At the r2SCAN+rVV10 level, rhombohedral Sr₂IrSi (No. 160) shows an Im ε_inter at ħω = 3 eV of 6.2 and an Im ε_inter at ħω = 5 eV of 2.9. At the r2SCAN level, orthorhombic Ti₅Ga₂P₂ (No. 64) shows an absorption cross section per unit volume of a small sphere in water from 400 to 700 nm of 14 μm²/μm³ and an absorption cross section per unit volume of a small sphere in water from 700 to 1350 nm of 5.1 μm²/μm³. At the HSE06 level, a Cu-for-Zr substitution in tetragonal ZrO₂ (No. 137) (remark: further charges may be stable) shows a full width at half maximum of the emission band at 300 K for hole capture at charge -3 of 0.69 eV. At the r2SCAN level, Pd3Au3In2 (Pmmm) shows a formation enthalpy of -0.39 eV per atom. According to r2SCAN, monoclinic Zn₇Al₂₂O₄₀ (No. 5) has a shear modulus μ of 109 GPa and an E-modulus of 277 GPa. At the r2SCAN+rVV10 level, monoclinic Cs₂TlYCl₆ (No. 14) shows a minimum Y–Cl interatomic distance of 2.63 Å, a minimum Tl–Cl interatomic distance of 3.09 Å and a minimum Cs–Cl interatomic distance of 3.45 Å. According to HSE06, hexagonal PrNdH₂I₄ (No. 187) (remark: 4f levels left out) has a computed VBM–CBM gap of 3.64 eV. At the r2SCAN level, tetragonal Co₄IrGa₅ (No. 123) shows an average imaginary part of the interband relative permittivity (800–2500 nm) of 23. At the r2SCAN+U level, LaNiF7 (P21/c) shows a minimum Ni–F interatomic distance of 1.77 Å and a minimum La–F interatomic distance of 2.30 Å. At the PBEsol level, CsDySe2 (R-3m) shows a Hubbard-I f-to-conduction-band excitation energy of 5.3 eV. At the r2SCAN level, tetragonal Nb₄BeSi(110) surface (No. 124) shows a WF of 3.68 eV. According to r2SCAN, hexagonal MoCoGaC (No. 187) has a relative energy E_rel (reference: P3̄m1 structure) of 17.09 meV per atom. According to r2SCAN+rVV10, tetragonal CuMnIn₂Te₄ (No. 121) has a vibrational contribution to the free energy at 50 K of 18 meV per atom, a vibrational contribution to the free energy at 100 K of 9 meV per atom, a vibrational contribution to the free energy at 200 K of -22 meV per atom, a vibrational contribution to the free energy at 298 K of -66 meV per atom, a vibrational contribution to the free energy at 600 K of -242 meV per atom and a vibrational contribution to the free energy at 1000 K of -536 meV per atom. According to r2SCAN, trigonal Li₂PuN₂ (No. 164) has a magnitude of the Pu spin magnetic moment with spin-orbit coupling of 3.54 Bohr magnetons and a total spin magnetic moment with spin-orbit coupling of 3.85 μB per formula unit. At the r2SCAN+rVV10 level, orthorhombic Rb₂FeTe₂ (No. 72) shows a magnitude of the Fe spin magnetic moment with spin-orbit coupling of 3.38 Bohr magnetons. According to r2SCAN, Ca3AgO4 (Pm-3m) has a λ at the reflectance dip of 560 nm and a dip reflectance of 1 %. According to r2SCAN, orthorhombic NaCuNpSe₃ (No. 63) has a minimum Cu–Se interatomic distance of 2.41 Å, a minimum Np–Se interatomic distance of 2.83 Å and a minimum Na–Se interatomic distance of 3.10 Å. At the r2SCAN level, monoclinic Au₃AlSn (No. 12) shows a real part of the dielectric constant at a wavelength of 633 nm of -18 and an imaginary part of the dielectric constant at a wavelength of 633 nm of 18. According to r2SCAN, monoclinic NaP₃O₈ (No. 12) has a convex hull distance ΔE_hull of 40 meV per atom, an E_coh of 5.03 eV per atom and a calculated density of 3.06 g/cm³. According to r2SCAN, hexagonal Sr₅In₆ (No. 187) has a Sr 4d PDOS at E_F (states/eV/Sr atom) of 0.39, an In 5s PDOS at E_F (states/eV/In atom) of 0.035 and an In 5p PDOS at E_F (states/eV/In atom) of 0.44. According to r2SCAN, MgTi3C2N2 (R-3m) has a calculated density of 4.58 g/cm³, a formation energy with respect to competing phases of 33 meV per atom, an E_coh of 6.32 eV per atom and a density of states at the Fermi level of 0.12 per eV per atom. According to r2SCAN, tetragonal Ba₂MgZn₄Sn₃ (No. 115) has a Ba 5d PDOS at E_F (states/eV/Ba atom) of 0.48, a Zn 3d PDOS at E_F (states/eV/Zn atom) of 0.008, a Sn 5s PDOS at E_F (states/eV/Sn atom) of 0.023 and a Sn 5p PDOS at E_F (states/eV/Sn atom) of 0.35. At the HSE06 level, B on As's site in K3BAs2 (C2/c) shows a transition level ε(0/1-) measured from the VBM of 1.52 eV and a transition level ε(0/1-) measured down from the CBM of 0.58 eV. According to r2SCAN+rVV10, hexagonal CoGa₃O₆ (No. 187) has a shear modulus μ of 76 GPa and an E-modulus of 204 GPa.